Calculated properties

When Cu2ZnSnTe2Se2 (P1) is calculated with r2SCAN+rVV10, the shear modulus G is 25 GPa and the elastic modulus (E) is 67 GPa.

When Sr2CuRh3O8 (Cm) is calculated with r²SCAN, the shear modulus G is 25.7 GPa, the elastic modulus (E) is 71.3 GPa, the Poisson's ratio ν is 0.39, the crystal density is 5.89 g/cm3, the bulk modulus under hydrostatic loading is 88.2 GPa and the universal anisotropic index is 6.1.

We ran r²SCAN on Zr3Te4 (Cmmm) and found that its shear modulus G is 33 GPa and its elastic modulus (E) is 85 GPa.

When MgSb2F12 (P-1) is calculated with r2SCAN+rVV10, the shear modulus G is 21.0 GPa, the elastic modulus (E) is 50.2 GPa, the Poisson's ratio ν is 0.19, the crystal density is 4.32 g/cm3, the bulk modulus under hydrostatic loading is 25.8 GPa and the universal anisotropic index is 0.52.

When La2Mg5Ag5 (Pmmm) is calculated with r²SCAN, the shear modulus G is 25.3 GPa, the elastic modulus (E) is 66.4 GPa, the Poisson's ratio ν is 0.31, the crystal density is 5.75 g/cm3, the bulk modulus under hydrostatic loading is 58.3 GPa and the universal anisotropic index is 0.19.

When CsNi3ScHf2Te6 (P31m) is calculated with r²SCAN, the shear modulus G is 12 GPa and the elastic modulus (E) is 32 GPa.

When Mg4Ag2In (R-3m) is calculated with r²SCAN, the shear modulus G is 18.4 GPa, the elastic modulus (E) is 49.2 GPa, the Poisson's ratio ν is 0.34, the crystal density is 4.86 g/cm3, the bulk modulus under hydrostatic loading is 49.9 GPa and the universal anisotropic index is 2.1.

We ran r²SCAN on SrCaAu4Sn2 (R-3m) and found that its shear modulus G is 13.0 GPa, its elastic modulus (E) is 35.9 GPa, its Poisson's ratio ν is 0.38, its crystal density is 10.4 g/cm3, its bulk modulus under hydrostatic loading is 36.8 GPa and its universal anisotropic index is 6.4.

When Y2Pt6Si (R-3m) is calculated with r²SCAN, the shear modulus G is 63.8 GPa, the elastic modulus (E) is 172 GPa, the Poisson's ratio ν is 0.34, the crystal density is 14.4 g/cm3, the bulk modulus under hydrostatic loading is 183 GPa and the universal anisotropic index is 0.31.

We ran r²SCAN on Ba2Ru3O8 (C2/m) and found that its shear modulus G is 31.0 GPa, its elastic modulus (E) is 85.6 GPa, its Poisson's ratio ν is 0.38, its crystal density is 6.03 g/cm3, its bulk modulus under hydrostatic loading is 114 GPa and its universal anisotropic index is 2.7.

When TiTaAl2 (I4/mmm) is calculated with PBEsol, the shear modulus G is 72 GPa and the elastic modulus (E) is 184 GPa.

When CrRh2Zn (Fm-3m) is calculated with r²SCAN, the shear modulus G is 88.7 GPa, the elastic modulus (E) is 232 GPa, the Poisson's ratio ν is 0.31, the crystal density is 10 g/cm3, the bulk modulus under hydrostatic loading is 200 GPa and the universal anisotropic index is 1.1.

We ran r2SCAN+U on InVO2 (C2/m) and found that its shear modulus G is 65 GPa and its elastic modulus (E) is 169 GPa.

We ran r2SCAN+rVV10 on Sr2CaS3 (Immm) and found that its shear modulus G is 38.1 GPa, its elastic modulus (E) is 93.4 GPa, its Poisson's ratio ν is 0.23, its crystal density is 3.34 g/cm3, its bulk modulus under hydrostatic loading is 56.8 GPa and its universal anisotropic index is 0.48.

When NaC6H3O5N2·H2O (C2) is calculated with r2SCAN+rVV10, the shear modulus G is 11 GPa and the elastic modulus (E) is 28 GPa.

When Cd2Pb2As3P (C2) is calculated with r2SCAN+rVV10, the shear modulus G is 22 GPa and the elastic modulus (E) is 58 GPa.